DFT results

## CsGaSe3 (space group P21/c), Br on Se's site, site 4e at 0.5 0.67 0.69, in the growth that favours it most
r2SCAN+rVV10 with HSE06 band edges results
remark: further charges may be stable
formation energy for E$_{F}$ in the middle of the band gap: 1.11 eV

## LiNbCl$_{6}$ (lithium hexachloroniobate) (space group R-3, No. 148), vacancy on the Cl sublattice, optimal growth conditions for forming the defect
r2SCAN+rVV10 with HSE06 band edges results
remark: further charges may be stable; The perfect crystal gains by a distortion that a defect or a carrier set off in another calculation, so it is probably unstable at 0 K, and these numbers are for the undistorted form
formation energy for E$_{F}$ in the middle of the band gap: -0.06 eV

## ZnCa$_{2}$N$_{2}$ (space group I4/mmm, No. 139), vacancy on the Ca sublattice, optimal growth conditions for forming the defect
r2SCAN with HSE06 band edges results
remark: further charges may be stable
formation energy for E$_{F}$ in the middle of the band gap: 4.22 eV

## SrAl2S4 (space group Fddd), La on Sr's site, site 8a at 0.12 0.12 0.12, in the growth that favours it most
r2SCAN with HSE06 band edges results
remark: further charges may be stable
formation energy for E$_{F}$ in the middle of the band gap: -0.44 eV